K2NbOBr5 (#44) by optB86b-vdW → ρ_calc 3.65 g/cc
Cs2CuBeF6 (P-1) by r2SCAN → average volume per atom 17.5 Å³ per atom
LiV2ReO9 (P4/n) by HSE06 → theoretical band gap 2.40 eV
Sr3Cu2Zn2P4 (#164) by r2SCAN+rVV10 → ρ_calc 4.78 g/cc, energy relative to the most stable decomposition products -1 meV/atom, E_coh per atom 3.78 eV per atom
In2Ni (I4/mcm), on the lattice of Zr2Ni by PBEsol → direction-averaged ωp 6.629 eV, bare in-plane plasma frequency ωp,ab 7.032 eV, c-axis Drude plasma frequency 5.737 eV, direction-averaged ρλ 9.679 10⁻¹⁶ Ω m², resistivity–mean free path product in the basal plane 8.866 10⁻¹⁶ Ω m², ρ × λ parallel to the c axis 11.85 10⁻¹⁶ Ω m²
B2 ScAg (Pm-3m) by PET-OMAD-S (machine-learned potential) → longitudinal sound speed in the polycrystalline material 4.421 km/s, isotropic aggregate VS 2.213 km/s, Debye temperature from elastic wave velocities 275.4 K
TcSb2 (#58) by r2SCAN → ρ_calc 8.42 g/cc, E_coh per atom 3.84 eV per atom, electronic density of states at the Fermi level N(EF) 0.31 per eV per atom
BaMg2Ir2 (I4/mmm) by r2SCAN → ρ_calc 8.56 g/cc, E_coh per atom 4.22 eV per atom, electronic density of states at the Fermi level N(EF) 0.16 per eV per atom
Zn(N3)2 (I-42d) by r2SCAN → high-frequency dielectric constant 2.41, lowest optical phonon frequency at Γ -24 1/cm, max. Gamma-point phonon frequency (incl. LO/TO splitting) 2308 1/cm
K2Cd2Si2O7 (P-31m) by r2SCAN → average volume per atom 13.0 Å³ per atom
ZrTiC (#160) by r2SCAN → average volume per atom 15.2 Å³ per atom
diamond (carbon), (110) surface, 8.8 Å layer with hydrogen surface passivation by HSE06@PBE → theoretical band gap 2.83 eV; vs experiment: bulk C (diamond, Fd-3m): band gap 5.4 eV (298 K)
CsScMo2O8 (P-3m1) by r2SCAN → magnetic moment per atom 0.00 μB/atom
zinc-blende ZnSe (#216), (001) plane strained biaxially by +1.6% by PET-MAD-S 1.6 (machine-learned potential) → lowest zone-center optical phonon frequency (negative if imaginary) 203.0 1/cm, lattice thermal conductivity (κxx + κyy + κzz)/3 at room temperature 19.54 W/mK, phonon thermal conductivity κph in the plane normal to c at room temperature 19.58 W/mK, lattice thermal conductivity in the c direction at room temperature 19.48 W/mK, direction-averaged lattice contribution to the thermal conductivity at room temperature with every element isotopically pure 20.88 W/mK; vs experiment: unstrained ZnSe (F-43m): thermal conductivity 18 W/(m K) (300 K, CVD material); unstrained ZnSe (cubic, F-43m): thermal conductivity 18 W/(m K) (single crystal)
CrVO5 (#8) by r2SCAN+U → ρ_calc 3.34 g/cc
Zr5GeSb3 (#193) by PBEsol → mean linear thermal expansion coefficient at room temperature (full QHA, PBEsol) 9.7 ×10⁻⁶ K⁻¹, fraction of the positive thermal expansion canceled by negative-Grüneisen modes at room temperature (PBEsol) 0.0 %
face-centered cubic iridium, pressurized to 7.5 GPa by PBEsol → EPC constant λ 0.376, average distance an electron travels between collisions at room temperature 9.925 nm; vs experiment: Ir (Fm-3m) at ambient pressure: electron–phonon coupling constant 0.34 (by McMillan's formula)
HfZr3Se8 (Amm2) by HSE06@PBE → theoretical direct band gap 1.368 eV
B2 TaRu by r2SCAN → ρ_calc 14.84 g/cc, E_coh per atom 7.46 eV per atom, electronic density of states at the Fermi level N(EF) 0.99 per eV per atom; vs experiment: TaRu (L1_0, P4/mmm): density 14.83 g/cm³
δ′-niobium nitride (#194) by r2SCAN (remark: without LO-TO splitting) → highest optical phonon frequency at Γ 665 1/cm
BaCuTeF (#129) by the Wannier-Mott model (on r2SCAN's masses and permittivity) → exciton radius in the hydrogenic Wannier-Mott model 13.7 angstrom, Eb (Wannier-Mott) 0.087 eV
In3P2Sb (Imm2) by HSE06 → theoretical band gap 0.48 eV
SrCa3O4 (#221) by rigid-ion Morse (force field) → formation energy referenced to the Fm-3m phases of SrO and CaO 45.14 meV/atom
TaSiAs (#129) by PBE → modulus of rigidity 103.3 GPa, Young modulus 255 GPa
MgBe13 (#226) by r2SCAN → heat of formation 0.00 eV per atom
Ti2Mn2AlC3 (#194), double counting: fixed, kelvin: 600 by PBEsol+DMFT at 600 K with a fixed double counting, paramagnetic → charge gap of the paramagnetic DMFT solution 0.0 eV, ratio of the DMFT effective mass to the band mass 2.8, coefficient of the T-linear electronic heat capacity per formula unit in DMFT 46.0 mJ/(mol K²), largest long-lived local moment of the paramagnet along a single axis from dynamical mean-field theory 1.3 Bohr magnetons, largest DMFT instantaneous local moment m_inst along the spin quantisation axis 2.27 Bohr magnetons
VNbC2 (#187) by AM05 → density of states N(E) averaged over approximately EF ± 0.2 eV 0.574 states/eV per atom, mean carrier speed at the Fermi energy 4.497 10⁵ m/s
CuCd2I5 (#11) by r2SCAN+rVV10 → CBM effective mass 0.92 mₑ
InAlS3 (#8), freestanding sheet, layer number N = 1 by PET-OMat-S+D3(BJ) (machine-learned potential) → cleavage energy 0.33 J/m^2
As2SeS (Pc) by rev-vdW-DF2 → theoretical smallest direct gap 0.42 eV
Sc2OsC2 (#71) by r2SCAN → ρ_calc 8.51 g/cc, energy relative to the most stable decomposition products 226 meV/atom, E_coh per atom 6.60 eV per atom, electronic density of states at the Fermi level N(EF) 0.30 per eV per atom
TiPdGe (#216) by PBEsol (remark: without LO-TO splitting) → highest optical phonon frequency at Γ 249 1/cm